First-principles data

Q: What does MACE-MPA-0 (machine-learned potential) give for Ge<sub>2</sub>Al<sub>3</sub>GaO<sub>8</sub> in No. 1?
A: The volume of the conventional unit cell is 207.4 Å³ and the number of formula units Z is 1.

Q: What does SevenNet-0 (machine-learned potential) give for SrNb<sub>2</sub>O<sub>6</sub> (strontium niobium oxide) in No. 55?
A: The cell volume V is 251.8 Å³, the number of atoms in the cell is 18 and the volume per atom is 13.99 Å³.

Q: What does vdW-DF3-opt2 give for Zr<sub>4</sub>InSiN<sub>2</sub> in No. 187?
A: The cell volume is 131.1 Å³ and the number of formula units Z is 1.

Task: estimate the rev-vdW-DF2 result for ZrS<sub>2</sub> (zirconium sulfide) in No. 166.
Answer: unit cell volume (hexagonal axes, 9 atoms) 208.1 Å³ and volume per atom 23.13 Å³

Q: What does GGA-PBEsol give for intermetallic RuCu<sub>3</sub>Ni<sub>5</sub> in No. 119?
A: The unit cell volume is 236.8 Å³ and the number of formula units Z is 2.

Q: What does HSE06 give for AgBiW<sub>2</sub>O<sub>8</sub> (silver bismuth tungsten oxide) in No. 2?
A: The conventional cell volume is 165.1 Å³, the number of formula units Z is 1 and the volume per atom is 13.76 Å³.

Q: What does r²SCAN give for ScCo<sub>2</sub>NiB (scandium cobalt nickel boride) in No. 123?
A: The unit cell volume (Z = 1) is 58.00 Å³.

Q: What does r²SCAN give for Ag7Zn2Ga2 in Imm2?
A: The unit cell volume (22 atoms) is 367.0 Å³ and the volume per atom is 16.68 Å³.